Computed values

r2SCAN+rVV10 gives the (100) surface of HgGa2GeAs4 (I-42m) a specific surface energy of 0.81 J/m².
DFT-r2SCAN predicts that La3CoIn3Ge2 (P-62m) has a magnetic moment of 0.00 μB/atom.
DFT-r2SCAN gives Ti₆C₅S (C2/m) a formation energy from the elements of -1.08 eV per atom.
DFT-r2SCAN gives Na₃In₂GaO₆ (C2/m) an In 5s orbital occupancy per atom of 0.6, a DOS-weighted average of E − E_VBM over occupied In 5s states of -4.22 eV, an In 5p orbital occupancy per atom of 0.7, a DOS-weighted average of E − E_VBM over occupied In 5p states of -2.55 eV, a Ga 4s orbital occupancy per atom of 0.6 and a DOS-weighted average of E − E_VBM over occupied Ga 4s states of -4.82 eV.
r2SCAN+rVV10 and r2SCAN gives WMoSe4 (P-6m2) a Fröhlich α (electrons) of 0.020, a polaron binding energy E_pol (electron) of 0.71 meV, a polaron effective mass m*_p (electron) of 0.56 mₑ, an α_h of 0.026, a polaron binding energy E_p (holes) of 0.90 meV and a polaron mass for holes of 0.90 mₑ.
r2SCAN+SOC predicts that electrons in Zr2SeS3 (Pmn21) (remark: The undoped crystal's own electrons and holes change the coefficient by 10 μV/K or more up to 10¹⁸ per cm³ at 900 K, and the second set's often at heavier doping and lower temperature too. Those values hang on the gap, and on giving electrons and holes the same relaxation time. r2SCAN usually makes a gap too narrow. HSE06 gives these bands a gap of 1.45 eV) has an absolute Seebeck coefficient S(T = 900 K) at doping level N = 1e+18 cm⁻³ of -537 uV/K, an absolute Seebeck coefficient S(T = 900 K) at doping level N = 1e+19 cm⁻³ of -575 uV/K, an absolute Seebeck coefficient S(T = 900 K) at doping level N = 1e+20 cm⁻³ of -382 uV/K and an absolute Seebeck coefficient S(T = 900 K) at doping level N = 1e+21 cm⁻³ of -190 uV/K.
DFT-HSE06 gives MgZn₂Te₃ (Cc) an ion-clamped dielectric constant of 6.45, a real part of the refractive index of 2.54, a double refraction of 0.007, a reflectivity below the band gap of 0.189 and an electronic polarisability of 27.6 Å³ per formula unit.
DFT-r2SCAN gives LaCuSi (I41md) a mass density of 5.97 g/cm3, an energy above the convex hull of competing phases of 22 meV per atom, an atomization energy per atom of 4.81 eV per atom and a DOS(E_F) of 0.67 per eV per atom.
r2SCAN+U shifted to the HSE06 gap gives Co2P2O7 (C2/c) a photon energy at which the direct absorption coefficient reaches 1 μm⁻¹ of 4.71 eV, a calculated E_onset − E_g of 0.09 eV, a photon energy at which the direct absorption coefficient reaches 10 μm⁻¹ of 6.33 eV, an optical absorption coefficient for vertical transitions at a wavelength of 589 nm of 0.00 per μm and a limiting efficiency of a 0.5-micrometre-thick solar cell based on the direct absorption spectrum of 0.0 %.
DFT-r2SCAN gives Fe₁₂Ge₃As₂ (R32) a Fe 3d orbital occupancy per atom of 6.7, a barycentre of the filled part of the Fe 3d band referenced to the Fermi energy of -2.98 eV, a Ge 4s orbital occupancy per atom of 1.5, a barycentre of the filled part of the Ge 4s band referenced to the Fermi energy of -9.89 eV, a Ge 4p orbital occupancy per atom of 3.4 and a barycentre of the filled part of the Ge 4p band referenced to the Fermi energy of -4.41 eV.
HISS gives In₅GaAlAsSb₆ (Cm) a volume of 31.6 Å^3/atom.
DFT-r2SCAN predicts that LaNbGe (P4/nmm) has a nearest-neighbour bond length d(Nb–Ge) of 2.76 Å and a nearest-neighbour bond length d(La–Ge) of 3.11 Å.
vdW-DF predicts that CaScTiPt₂ (I-4m2) has a volume of 22.1 Å^3/atom.
PET-OMat-S (machine-learned potential) gives Ir₂PtAl₂Co (I4/mmm) a transverse elastic wave velocity in the polycrystal of 2.270 km/s and an elastic Debye temperature θ_D of 316.8 K.
DFT-r2SCAN predicts that the (001) surface of AgAl₃As₂Se₂ (P-4m2) has a specific surface energy of 0.34 J/m².
r2SCAN+rVV10 gives RbCeMnSe₃ (Cmcm) a magnetic moment of 0.00 μB/atom.